r2SCAN gives Tb2Mg in I4/mmm a R at λ = 450 nm of 61 %, a R at λ = 550 nm of 58 %, a R at λ = 633 nm of 53 % and a R at λ = 650 nm of 53 %. r2SCAN+rVV10 predicts that face-centered cubic Pd(111) on rhombohedral HgIn(01-12) has a work of separation per unit area of 3.03 J m-2, a minimum interfacial distance of 2.62 Å and a Φ(Pd) − Φ(HgIn) of 1.25 eV. r2SCAN predicts that Sc2PdB6 in Pbam has a real part of the dielectric function at 633 nm of 6.3 and an Im(ε) at 633 nm of 15. r2SCAN predicts that RhPd12Ag3 in P4/mmm has a magnetic polarization J of 0.24 T and an electron spin polarisation at ε_F of -47 %.